When orthorhombic ordered Ba0.5Ca0.5RuO3 [#31] (at 7.5 gigapascals) is calculated with PBEsol+DMFT, the electronic specific heat coefficient is 31.265 mJ/(mol K²).
We ran r2SCAN+U on rhombohedral Ni4BaO8 [#166] and found that its 300 K volume is 13.78 Å³ per atom, its density at room temperature is 4.63 g/cm3, its static bulk modulus B0 is 94 GPa, its 0 K bulk modulus is 92 GPa, its 300 K bulk modulus is 91 GPa and its Cp(300 K) is 233 J/(mol K).
We ran DFT-r2SCAN on orthorhombic Pt3NiMn [#63] and found that its energy above the convex hull is 20 meV per atom, its E_coh is 5.38 eV atom⁻¹, its Fermi-level density of states is 0.66 per eV per atom, its unrenormalized Sommerfeld coefficient γ0 is 7.80 mJ/(mol K²), its volumetric mass density is 16.42 g/cm3 and its SOC-corrected formation energy is -0.383 eV atom⁻¹.
When monoclinic CoYF5 [#15] is calculated with r2SCAN+U, the isochoric molar heat capacity at 50 K is 32.9 J/(mol K), the isochoric molar heat capacity at 100 K is 79.8 J/(mol K), the isochoric molar heat capacity at 200 K is 130.2 J/(mol K), the isochoric molar heat capacity at 298 K is 150.5 J/(mol K), the isochoric molar heat capacity at 600 K is 168.0 J/(mol K) and the isochoric molar heat capacity at 1000 K is 172.2 J/(mol K).
When Sr2CoTiO6 [P4/mmm] is calculated with r2SCAN+U, the energy above the convex hull is 48 meV per atom, the Fermi-level density of states is 0.07 per eV per atom, the unrenormalized Sommerfeld coefficient γ0 is 1.7 mJ/(mol K²) and the volumetric mass density is 5.40 g/cm3.
When trigonal PdFe2Sr3O9 [#164] is calculated with r2SCAN+U, the energy above the convex hull is 35 meV per atom, the Fermi-level density of states is 0.30 per eV per atom, the unrenormalized Sommerfeld coefficient γ0 is 10.5 mJ/(mol K²) and the volumetric mass density is 5.91 g/cm3.
We ran DFT-r2SCAN on orthorhombic Zn4Rh4Y3 [#71] and found that its energy above the convex hull is 50 meV per atom, its E_coh is 4.29 eV atom⁻¹, its Fermi-level density of states is 0.42 per eV per atom, its unrenormalized Sommerfeld coefficient γ0 is 10.8 mJ/(mol K²) and its volumetric mass density is 7.87 g/cm3.
When Ti4Co3Cu [Pmmm] (+4.5% shear strain between [100] and [010]) is calculated with PBEsol+DMFT, the electronic specific heat coefficient is 31.392 mJ/(mol K²).
We ran DFT-r2SCAN on tetragonal U2Na2SiO8F2 [#141] and found that its isochoric molar heat capacity at 50 K is 70 J/(mol K), its isochoric molar heat capacity at 100 K is 156 J/(mol K), its isochoric molar heat capacity at 200 K is 246 J/(mol K), its isochoric molar heat capacity at 298 K is 290 J/(mol K), its isochoric molar heat capacity at 600 K is 344 J/(mol K) and its isochoric molar heat capacity at 1000 K is 362 J/(mol K).
When orthorhombic Mo3NbTaTi [#35] is calculated with PBEsol+DMFT, the electronic specific heat coefficient is 15.204 mJ/(mol K²).
We ran PBEsol+DMFT on trigonal Ni7Co2 [#162] and found that its electronic specific heat coefficient is 170.55 mJ/(mol K²).
We ran PBEsol+DMFT at 600 K with a fixed double counting on tetragonal Co2BaAsP [#107] (double counting: fixed, bands: pbesol, kelvin: 600) and found that its smaller of the magnetic-ion shares of the valence and conduction band edge states in DMFT, taken as 0 when no gap exists or a wide band sets it is 0.00 % and its electronic heat capacity coefficient by DMFT is 21.0 mJ/(mol K²).